Task: estimate the PET-OMat-S (machine-learned potential) result for TiMoNi4 (F-43m, no. 216).
Answer: unit cell volume 297.1 Å³, number of formula units Z 4 and volume per atom 12.38 Å³

Task: estimate the PET-OMat-S (machine-learned potential) result for MgZn3SSe3 (P3m1).
Answer: unit cell volume (8 atoms) 188.4 Å³

Q: What does r²SCAN give for HfCrSi (Pnma, no. 62)?
A: The unit cell volume (12 atoms) is 190.0 Å³.

Task: estimate the r²SCAN result for Ta6Au7C4 (R-3m, no. 166).
Answer: unit cell volume (hexagonal axes) 758.9 Å³ and number of atoms in the cell 51

Q: What does PBEsol give for RbInO2 (R-3m)?
A: The unit cell volume (hexagonal axes) is 183.5 Å³, the number of formula units Z is 3 and the volume per atom is 15.29 Å³.

Task: estimate the r²SCAN result for Ca4Y4Mn3SnNb4O24 (P1, no. 1).
Answer: unit cell volume 500.4 Å³, number of formula units Z 1 and volume per atom 12.51 Å³

Task: estimate the r2SCAN+rVV10 result for K2Cu2Te5 (Cmcm, no. 63).
Answer: unit cell volume (Z = 4) 1042 Å³

Q: What does PBEsol give for AgAuO (Cmme, no. 67)?
A: The unit cell volume is 205.3 Å³ and the number of atoms in the cell is 12.

Task: estimate the revPBE result for Zr4IrCu3 (P4/mmm).
Answer: unit cell volume (Z = 1) 143.3 Å³

Task: estimate the HSE06 result for InSn (Pm-3m, no. 221).
Answer: unit cell volume (Z = 1) 53.71 Å³ and volume per atom 26.86 Å³

Task: estimate the r²SCAN result for Au2ZnAl (P4mm, no. 99).
Answer: unit cell volume (4 atoms) 65.60 Å³

Q: What does BLYP give for NiPtF6 (R-3)?
A: The unit cell volume (hexagonal axes, 24 atoms) is 308.2 Å³.

Task: estimate the PBEsol result for titanium tritelluride (P4/mmm, no. 123).
Answer: unit cell volume (4 atoms) 109.8 Å³

Task: estimate the r²SCAN result for GeSiCSn (P-4m2, no. 115).
Answer: unit cell volume 145.9 Å³, number of formula units Z 2 and volume per atom 18.23 Å³

Task: estimate the LDA result for Y2SeS (R3m).
Answer: unit cell volume (hexagonal axes) 254.5 Å³ and number of formula units Z 3

Task: estimate the r2SCAN+rVV10 result for BaAg2SiSe4 (I222, no. 23).
Answer: unit cell volume (Z = 2) 412.3 Å³